chalcopyrite magnesium germanium phosphide, interstitial Ge, at the chemical potential limit most favorable to the defect / r2SCAN with HSE06 band edges / formation energy with Fermi level at valence band top (charge +2) 1.34 eV / formation energy with Fermi level at valence band top (charge +1) 2.12 eV
ZnInGeAs3 (Cm), Al on Ge's site, in the growth that favours it most / r2SCAN+rVV10 with HSE06 band edges / formation energy with Fermi level at valence band top (charge 0) 0.14 eV / formation energy with Fermi level at valence band top (charge -1) 0.19 eV
ilmenite-type CuVO3 (R-3), F on O's site, in the growth that favours it most / r2SCAN with HSE06 band edges (remark: further charges may be stable) / formation energy with Fermi level at valence band top (charge +1) -0.38 eV
BaTeS₃ (Pnma, No. 62), Cl replacing S, 4c site at fractional coordinates (0.13, 0.25, 0.56), growth optimized for forming this defect / r2SCAN+rVV10 with HSE06 band edges / formation energy with Fermi level at valence band top (charge +1) -0.22 eV / formation energy with Fermi level at valence band top (charge 0) 1.17 eV / formation energy with Fermi level at valence band top (charge -1) 2.84 eV
KSb (P2₁/c, No. 14), Sn replacing Sb, Wyckoff site 4e at 0.32, 0.17, 0.62, growth conditions giving the lowest defect formation energy / r2SCAN+rVV10 with HSE06 band edges / formation energy with Fermi level at valence band top (charge +1) 0.53 eV / formation energy with Fermi level at valence band top (charge 0) 0.53 eV / formation energy with Fermi level at valence band top (charge -1) 1.27 eV
AlCu₂BS₄ (I4̄, No. 82), N replacing S, at the chemical potential limit most favorable to the defect / r2SCAN with HSE06 band edges / formation energy with Fermi level at valence band top (charge -1) 3.83 eV
rutile germania (P4₂/mnm, No. 136), Cl replacing O, at the chemical potential limit most favorable to the defect / r2SCAN with HSE06 band edges (remark: further charges may be stable) / formation energy with Fermi level at valence band top (charge 0) 5.02 eV
Ba2ZrS4 (I4/mmm), V on Zr's site, in the growth that favours it most / r2SCAN+rVV10 with HSE06 band edges (remark: The perfect crystal gains by a distortion that a defect or a carrier set off in another calculation, so it is probably unstable at 0 K, and these numbers are for the undistorted form) / formation energy with Fermi level at valence band top (charge +1) 0.02 eV / formation energy with Fermi level at valence band top (charge 0) 0.64 eV / formation energy with Fermi level at valence band top (charge -1) 1.68 eV / formation energy with Fermi level at valence band top (charge -2) 3.40 eV